First-principles data

- Au2AsP2 in C2/m, electrons: HSE06+SOC thermopower at 600 K for a doping level of 1e+18 cm⁻³ -34 uV/K, thermopower at 600 K for a doping level of 1e+19 cm⁻³ -69 uV/K, thermopower at 600 K for a doping level of 1e+20 cm⁻³ -61 uV/K
- orthorhombic CdCu2GeSe2S2 in Fmm2, conduction-band electrons: r2SCAN+SOC (remark: The undoped crystal's own electrons and holes change the coefficient by 10 μV/K or more up to 10¹⁸ per cm³ at 600 K and up to 10¹⁹ at 900 K, and the second set's often at heavier doping and lower temperature too. Those values hang on the gap, and on giving electrons and holes the same relaxation time. r2SCAN usually makes a gap too narrow. HSE06 gives these bands a gap of 1.19 eV) thermopower at 600 K for a doping level of 1e+18 cm⁻³ -299 uV/K, thermopower at 600 K for a doping level of 1e+19 cm⁻³ -143 uV/K, thermopower at 600 K for a doping level of 1e+20 cm⁻³ -76 uV/K
- cubic WCaSr2O6 in Fm-3m, conduction-band electrons: HSE06+SOC thermopower at 600 K for a doping level of 1e+18 cm⁻³ -738 uV/K, thermopower at 600 K for a doping level of 1e+19 cm⁻³ -540 uV/K, thermopower at 600 K for a doping level of 1e+20 cm⁻³ -342 uV/K, thermopower at 600 K for a doping level of 1e+21 cm⁻³ -153 uV/K
- La3BiO6 in R-3, holes: HSE06+SOC thermopower at 600 K for a doping level of 1e+18 cm⁻³ 725 uV/K, thermopower at 600 K for a doping level of 1e+19 cm⁻³ 527 uV/K, thermopower at 600 K for a doping level of 1e+20 cm⁻³ 328 uV/K, thermopower at 600 K for a doping level of 1e+21 cm⁻³ 121 uV/K